compound; space group; method; result
Cs4Pb3F10; I4/mmm; r2SCAN; "electron eff. mass (ab plane) 0.47 m_0; me* along c 2.2 m_0"
β-PrZnPO; R-3m; r2SCAN; "electron eff. mass (ab plane) 0.52 m_0; me* along c 1.8 m_0"
V₂EuK₃O₈; P2₁/m, No. 11; r2SCAN; me* along b 8.0 m_0
Co₄LaSr₃O₁₂; Pm, No. 6; r2SCAN+U; effective electron mass in the a direction 12 m_0
ordered Mg₀.₅Zn₀.₅Te; P3m1, No. 156; r2SCAN+rVV10; "electron eff. mass (ab plane) 0.13 m_0; me* along c 0.23 m_0"
InP₅; Pmc2₁, No. 26; r2SCAN+rVV10; "me* along b 0.29 m_0; me* along c 0.69 m_0; effective electron mass in the a direction 0.76 m_0"
Na2CoAuO4; Amm2; r2SCAN+U; "me* along c 1.4 m_0; effective electron mass in the a direction 1.8 m_0; me* along b 5.8 m_0"
BiK₂CsCl₆; C2/c, No. 15; r2SCAN+rVV10; "me* along b 0.79 m_0; effective mass of electrons at an angle of 2° to the crystallographic c axis 3.3 m_0; effective mass of conduction electrons along a direction inclined 2° to the reciprocal lattice vector a* 9.7 m_0"
Na₆Si₂Se₇; C2/c, No. 15; r2SCAN+rVV10; "effective electron mass at 5° to the ab-plane normal 0.32 m_0; effective mass of electrons in the plane perpendicular to that direction 0.30 m_0"
Cs2Sr2NpS6; C2/m; r2SCAN+rVV10; "me* along b 2.1 m_0; effective mass of conduction electrons along a direction inclined 8° to the reciprocal lattice vector a* 4.9 m_0; effective mass of electrons at an angle of 8° to the crystallographic c axis 11 m_0"
HgPdS2; C2/c; r2SCAN+rVV10; "effective electron mass at 2° to the [101] direction 0.24 m_0; me* along b 0.38 m_0; effective electron mass at 2° to the [101̄] direction 0.75 m_0"
PuMg₂AgO₆; R3, No. 146; r2SCAN; "electron eff. mass (ab plane) 3.0 m_0; me* along c 31 m_0"
ZnSe2O5; Pbcn; r2SCAN; "me* along c 1.0 m_0; me* along b 1.2 m_0; effective electron mass in the a direction 4.5 m_0"
C₁₁H₁₅N₃O₆S; P2₁, No. 4; r2SCAN+rVV10; "effective electron mass in the a direction 3.6 m_0; me* along b 19 m_0"
SrBaH₂F₆; C2/c, No. 15; r2SCAN; "me* along b 0.50 m_0; effective mass of conduction electrons along a direction inclined 6° to the reciprocal lattice vector a* 0.52 m_0; effective mass of electrons at an angle of 6° to the crystallographic c axis 0.55 m_0"
RbK2PdF5; P4/mbm; r2SCAN; me* along c 12 m_0